## Y11Ge10 (I4/mmm), (101) surface plane
r2SCAN results
surface energy: 1.14 J/m2

## SnVO2 (R-3m), (01-12) surface plane, terminated by O over SnV
r2SCAN results
surface energy: 0.61 J/m2

## IrAsTe (P21/c), (001) surface, 6.2 Å film
r2SCAN results
surface energy: 0.96 J/m2

## vanadium dioxyfluoride (Pnma), (201) surface plane
r²SCAN+rVV10 results
surface energy: 0.28 J/m2

## NbMoC (Fdd2), (110) surface plane
r2SCAN results
surface energy: 2.85 J/m2

## BaRh3Sn2 (P6/mmm), (10-11) surface plane
r2SCAN results
surface energy: 1.29 J/m2

## Nb3N (Pnma), (100) surface plane, slab thickness = 13.7 Å
HSE06 results
remark: doubtful: it includes the strain energy of another functional's geometry
surface energy: 2.53 J/m2

## cobalt(II) bromide (Pnma), (010) surface plane
r²SCAN+rVV10 results
surface energy: 0.40 J/m2

## CdBeSe2 (I-42d), (102) surface plane
r²SCAN+rVV10 results
surface energy: 0.55 J/m2

## La6MoO12 (R-3), (10-10) surface
r2SCAN results
surface energy: 0.82 J/m2

## Hf3Zr9O23 (P1), (001) surface
r2SCAN results
remark: may be polar
surface energy: 1.40 J/m2

## FeSi-type osmium monosilicide, (210) surface plane
r2SCAN results
surface energy: 2.42 J/m2